Computed values

compound & symmetry & system & observed & theory & remark & result \\
\hline
Sn4GaBa2 & P2_1/m, monoclinic & - & - & r2SCAN meta-GGA & - & E_above_hull 89 meV per atom; E_coh 3.37 eV/atom; density of states at the Fermi level 0.27 per eV per atom; unenhanced Sommerfeld coefficient γ 4.48 mJ/(mol K²); ρ 5.63 g/cm^3; ΔEf with SOC -0.526 eV/atom \\
Ti3Y & P6_3/mmc, hexagonal & on the lattice of YZr3 & - & PBEsol+DMFT & - & Sommerfeld coefficient 22.820 mJ/(mol K²) \\
AgCa2Si3 & Fmmm, orthorhombic & - & - & r2SCAN meta-GGA & - & E_above_hull 0.0 meV per atom; E_coh 4.02 eV/atom; density of states at the Fermi level 0.13 per eV per atom; unenhanced Sommerfeld coefficient γ 1.80 mJ/(mol K²); ρ 3.51 g/cm^3 \\
TiTa2Ge2 & P4/mbm & - & - & PBEsol+DMFT & - & Sommerfeld coefficient 3.670 mJ/(mol K²) \\
SnIn2Ni6Sb & P-6m2, hexagonal & - & - & PBEsol+DMFT & - & Sommerfeld coefficient 18.48 mJ/(mol K²) \\
PbTe2 & I4/mcm, tetragonal & - & - & r2SCAN+rVV10 & - & E_above_hull 50 meV per atom; E_coh 2.98 eV/atom; density of states at the Fermi level 0.05 per eV per atom; unenhanced Sommerfeld coefficient γ 0.36 mJ/(mol K²); ρ 7.75 g/cm^3; ΔEf with SOC -0.215 eV/atom \\
GaF3 & Cmcm & - & GaF3 (R-3c): heat capacity 89.01 J/(mol K) (298 K) & r2SCAN meta-GGA & - & Cv (T = 50 K) 12.0 J/(mol K); Cv (T = 100 K) 35.6 J/(mol K); Cv (T = 200 K) 66.4 J/(mol K); Cv (T = 298 K) 80.8 J/(mol K); Cv (T = 600 K) 94.0 J/(mol K); Cv (T = 1000 K) 97.6 J/(mol K) \\
olivine-type Ca2GeS4 & - & - & - & r2SCAN+rVV10, harmonic & - & highest phonon frequency calculated with r2SCAN 439 cm⁻¹; vib. entropy (298 K, r2SCAN) 202.3 J/(mol K); r²SCAN minimum phonon frequency (negative if imaginary, otherwise set to 0) 0 cm⁻¹; 1D u_rms(Ge) at 0 K (r2SCAN) 0.0424 Å; average vibrational frequency of Ge (r2SCAN) 212 cm⁻¹; mean force constant of Ge (r2SCAN) 268 N/m \\
non-crystalline Hf0.51La0.29Sc0.2O0.7N0.7 & - & - & - & r2SCAN+rVV10 & a learned potential made the glass & vibrational entropy at 300 K 2.68 k_B per atom; E_ZPE 61.9 meV per atom \\
CoHf2Si2 & C2/m, monoclinic & - & - & PBEsol+DMFT & - & Sommerfeld coefficient 8.685 mJ/(mol K²) \\
Na2TeCl5 & Cmcm, orthorhombic & - & - & r2SCAN+rVV10 & - & E_above_hull 101 meV per atom; E_coh 2.77 eV/atom; density of states at the Fermi level 0.06 per eV per atom; unenhanced Sommerfeld coefficient γ 1.20 mJ/(mol K²); ρ 2.53 g/cm^3; ΔEf with SOC -1.350 eV/atom \\
V5Si2As & I4/mcm & - & - & r2SCAN meta-GGA & - & E_above_hull 45 meV per atom; E_coh 5.01 eV/atom; density of states at the Fermi level 0.73 per eV per atom; unenhanced Sommerfeld coefficient γ 13.76 mJ/(mol K²); ρ 6.07 g/cm^3 \\
Pt3Ni4 & R-3m & - & - & PBEsol+DMFT & - & Sommerfeld coefficient 98.14 mJ/(mol K²) \\
MgNiRhO4 & Imma & - & - & r2SCAN+U & - & E_above_hull 50 meV per atom; density of states at the Fermi level 0.42 per eV per atom; unenhanced Sommerfeld coefficient γ 6.93 mJ/(mol K²); ρ 5.52 g/cm^3 \\
Ga4PN3 & Cm, monoclinic & - & - & PET-OMAD-S (machine-learned potential) & - & αV/3 (300 K) 4.585 ×10⁻⁶ K⁻¹; Grüneisen parameter at 300 K 0.777; Cp at 300 K 156.72 J/(mol K); entropy S at T = 298.15 K 162.72 J/(mol K) \\
Pd3Cs2Se4 & Fmmm, orthorhombic & - & - & r2SCAN+rVV10 & - & phonon entropy Sph(50 K) 70.2 J/(mol K); phonon entropy Sph(100 K) 163.8 J/(mol K); phonon entropy Sph(200 K) 294.3 J/(mol K); phonon entropy Sph(298 K) 378.9 J/(mol K); phonon entropy Sph(600 K) 531.9 J/(mol K); phonon entropy Sph(1000 K) 646.2 J/(mol K) \\